First-principles data

[HSE06+D3] orthorhombic GaTeI (Pmn2₁, no. 31): volume of the unit cell = 198.6 Å³, number of atoms in the cell = 6
[HSEsol] tetragonal lanthanum gold germanide (LaAu₂Ge₂) (I4/mmm, no. 139): volume of the unit cell (Z = 2) = 202.2 Å³
[PET-OMat-S (machine-learned potential)] In3GaSb4 (R3m): volume of the unit cell (hexagonal axes, 24 atoms) = 839.2 Å³
[HSE] K2Ag3Au3Se4 (P-3m1): volume of the unit cell (Z = 1) = 373.8 Å³